Q: What does GGA-PBEsol give for CaAlSbO (space group P63mc)?
A: The unit cell volume is 170.0 Å³ and the number of formula units Z is 2.

Task: estimate the r²SCAN result for AsH3O4 (space group P2_1).
Answer: unit cell volume 168.3 Å³, number of formula units Z 2 and volume per atom 10.52 Å³

Task: estimate the r²SCAN result for CaP4Pd4Ta (space group C2/m).
Answer: unit cell volume (Z = 2) 333.0 Å³

Q: What does HSE12s give for Al2In (space group R-3m)?
A: The unit cell volume (hexagonal axes) is 210.1 Å³, the number of atoms in the cell is 9 and the volume per atom is 23.34 Å³.